Calculated properties

* AuRhS2 in P2/c: r2SCAN 5d orbital population per Au atom (occupied states) 9.6, mean energy of the filled gold 5d states measured from the valence band edge -3.66 eV, 4d orbital population per Rh atom (occupied states) 7.8, mean energy of the filled rhodium 4d states measured from the valence band edge -3.02 eV, 3p orbital population per S atom (occupied states) 4.4, mean energy of the filled sulfur 3p states measured from the valence band edge -4.38 eV
* monoclinic InPt8Fe2 in C2/m, No. 12: r2SCAN 5p orbital population per In atom (occupied states) 2.3, centroid of the occupied In 5p PDOS (EF = 0) -4.59 eV